Compound & Symmetry & System & Theory & Result \\
\hline
TiNb2CN2 & P-3m1 & - & DFT-PBEsol & elastic stiffness coefficient c$_{33}$ 512.5 GPa; elastic stiffness coefficient c$_{44}$ 228.1 GPa; direction-averaged Drude plasma frequency 7.574 eV; free-carrier plasma energy in the ab plane 7.585 eV; intraband plasma frequency ω$_p$ (E ∥ c) 7.552 eV; directionally averaged resistivity–mean free path product 6.540 10⁻¹⁶ Ω m² \\
ScTaO4 & C2/c & -3.6% biaxial strain in the (001) plane & DFT-HSE06 & lowest Γ-point phonon frequency excluding acoustic modes (imaginary reported as negative) 130.3 cm^-1 \\